Task: estimate the LDA result for AsCuTe (#62).
Answer: conventional cell volume 283.7 Å³ and number of formula units Z 4

Task: estimate the PBE result for La3YZr4O14 (R-3m).
Answer: conventional cell volume (hexagonal axes, 66 atoms) 941.4 Å³

Task: estimate the r2SCAN+rVV10 result for AuNSSi (#61).
Answer: conventional cell volume (Z = 8) 513.9 Å³

Q: What does HSE12s give for Ir₇Mo (#187)?
A: The conventional cell volume is 111.7 Å³ and the number of atoms in the cell is 8.

Task: estimate the r2SCAN result for Ni₄Pd₅ (#71).
Answer: conventional cell volume (Z = 2) 238.9 Å³

Q: What does optB88-vdW give for Pb₃SnTe₄ (#166)?
A: The conventional cell volume (hexagonal axes, 24 atoms) is 831.1 Å³ and the volume per atom is 34.63 Å³.

Q: What does PBEsol give for Ag₃Ni₅ (#65)?
A: The conventional cell volume is 203.4 Å³, the number of atoms in the cell is 16 and the volume per atom is 12.71 Å³.

Task: estimate the r2SCAN+rVV10 result for CdCs₂GeTe₄ (#5).
Answer: conventional cell volume (16 atoms) 654.7 Å³

Task: estimate the SevenNet-0 (machine-learned potential) result for HfNb2WN4 (Pmm2).
Answer: conventional cell volume 87.36 Å³, number of atoms in the cell 8 and volume per atom 10.92 Å³

Task: estimate the r2SCAN result for HfMoSb (#139).
Answer: conventional cell volume 253.3 Å³ and number of atoms in the cell 12

Task: estimate the r2SCAN result for L12 Ni₃Pd.
Answer: conventional cell volume 46.96 Å³ and number of atoms in the cell 4

Task: estimate the r2SCAN+rVV10 result for Ce₂Rb₂Se₅ (#64).
Answer: conventional cell volume (Z = 4) 1063 Å³

Q: What does SevenNet-l3i5 (machine-learned potential) give for GaO₆Pb₂V (#25)?
A: The conventional cell volume is 139.7 Å³ and the number of atoms in the cell is 10.

Q: What does r2SCAN give for LuPt₂Si₂ (#139)?
A: The conventional cell volume is 167.2 Å³ and the number of atoms in the cell is 10.

Task: estimate the PBE result for InN₄Sc₃ (#12).
Answer: conventional cell volume 190.6 Å³ and number of atoms in the cell 16

Task: estimate the HSE06 result for Ge₂Lu₂O₇ (#12).
Answer: conventional cell volume 300.5 Å³ and number of formula units Z 2